With r2SCAN, we obtain for tetragonal NbLaKCsO5 (space group P4/nmm, no. 129) a total spin moment of 0.00 μB/formula unit.
Calculations on cubic lutetium dodecaboride (space group Fm-3m, no. 225) with r2SCAN yield a magnetic moment of 0.00 μB/formula unit.